Computed values

According to DFT-r2SCAN, BaCo2Ge2 (I4/mmm, #139) has a net magnetic moment of 0.00 μB/formula unit.
According to DFT-r2SCAN, Sr2Fe3O6I (Fmm2, #42) has a net magnetic moment of 0.00 μB/formula unit.
At the r2SCAN+rVV10 level, Rb2SrPaTe4 (P2/m, #10) shows a net magnetic moment of 0.00 μB/formula unit.
At the DFT-r2SCAN level, TaBeB (P-6m2, #187) shows a net magnetic moment of 0.00 μB/formula unit.
At the DFT-HSE06 level, LiSr3TaO6 (R-3c, #167) shows a net magnetic moment of 0.00 μB/formula unit.
According to HSE06+D3, AlOCl (Pmmn, #59) has a net magnetic moment of 0.00 μB/formula unit.
At the DFT-r2SCAN level, CsGaSe2 (I-4m2, #119) shows a net magnetic moment of 0.00 μB/formula unit.
At the DFT-PBE level, BaSmAuSe3 (Cmcm, #63) (remark: 4f moments left out) shows a net magnetic moment of 0.00 μB/formula unit.
According to DFT (LDA), PbTiO3 (P4mm) has a net magnetic moment of 0.00 μB/formula unit.
According to DFT-r2SCAN, L12 MnNi3 has a net magnetic moment of 5.6 μB/formula unit.
At the r2SCAN+D3(BJ)-ATM level, C12H12F4CuN2 (P-1, #2) (remark: another spin order may be lower) shows a net magnetic moment of 1.00 μB/formula unit.
At the PBEsol+SOC level, CsKUBr6 (F-43m, #216) (remark: another spin order may be lower) shows a net magnetic moment of 1.62 μB/formula unit.